DFT results

With r²SCAN, we obtain for Zr$_5$GaGe$_3$ [P6$_3$/mcm, no. 193] a distance between the nearest zirconium and gallium atoms of 2.69 Å, a distance between the nearest zirconium and germanium atoms of 2.83 Å and a distance between nearest zirconium atoms of 2.86 Å.